DFT results

DFT-PBEsol run on Li2BaCaSbAs (space group C2/m) (remark: doubtful: it relaxed to a cell whose proportions differ from the given one's by over 8%) finished: mean electron effective mass = 0.40 electron masses
r2SCAN+rVV10+SOC run on Rb3NbSe2Te2 (space group Fmm2) finished: mean electron effective mass = 0.99 electron masses
DFT-r2SCAN run on LaHf2NbO8 (space group I-4) (remark: doubtful) finished: mean electron effective mass = 2.50 electron masses
r2SCAN+rVV10 run on BiGaCl4 (space group C2/c) finished: mean electron effective mass = 0.81 electron masses
optB88-vdW run on Ca2SnSe3 (space group P-3m1) finished: mean electron effective mass = 0.24 electron masses
r2SCAN+rVV10 run on Ag2SnTe2 (space group C2/c) finished: mean electron effective mass = 0.22 electron masses
DFT-r2SCAN run on Gd3AlS6 (space group Cmc2_1) finished: mean electron effective mass = 2.10 electron masses
DFT-r2SCAN run on AcAgHg2F8 (space group I-4m2) finished: mean electron effective mass = 0.49 electron masses
DFT-r2SCAN run on RbRuAsO6 (space group P312) finished: mean electron effective mass = 2.90 electron masses
r2SCAN+rVV10 run on BiTiO3Cl (space group C2/m) finished: mean electron effective mass = 3.00 electron masses
DFT-PBEsol run on CaZrN2 (space group R-3m) finished: mean electron effective mass = 0.24 electron masses
DFT-r2SCAN run on Ba2Co3N2 (space group Cmce) finished: mean electron effective mass = 0.91 electron masses